crystal; space group; method; volume-normalised absorption cross-section of a small spherical particle in water over 400–700 nm [μm²/μm³]; volume-normalised absorption cross-section of a small spherical particle in water over 700–1350 nm [μm²/μm³]
HfNbFe2; Fm-3m; r2SCAN; 11; 4.4
tetragonal Ga1 In2 Mg9; P4/mmm, tetragonal; r2SCAN; 7.6; 1.8
monoclinic Bi1 Se1 Sn4 Te2; P2/m, monoclinic; r2SCAN+rVV10; 8.5; 1.9
NiPdP; P4/nmm; r2SCAN; 16; 9.8
tetragonal In1 Pd2 Sc3; P4/mmm, tetragonal; r2SCAN; 23; 8.3
Ca3Ag4Si2; C2/m; r2SCAN; 28; 6.4
hexagonal Ag6 In1 Sb1; P-6m2, hexagonal; r2SCAN; 18; 3.0
tetragonal Au4 Cd2 La1; I4/mmm, tetragonal; r2SCAN; 18; 5.4
orthorhombic Co3 Pt1 Sc4; Pmmm, orthorhombic; r2SCAN; 13; 7.0
tetragonal Ni9 Pd1 Ti2; P4/mmm, tetragonal; r2SCAN; 9.5; 2.8
orthorhombic Au1 S3 Y4; Cmmm, orthorhombic; r2SCAN; 32; 9.2
cubic Bi1 Ir1 Sn1; F-43m, cubic; r2SCAN; 18; 6.1
tetragonal N4 Pa3 Se1; P4/mmm, tetragonal; r2SCAN; 3.4; 1.3
LuIrSn; P-62m; r2SCAN; 11; 8.0
tetragonal Pt1 Si2 Sn1 Sr1; I4mm, tetragonal; r2SCAN; 14; 5.7
Ba2Pt4CuIn3; P-4m2; r2SCAN; 25; 6.1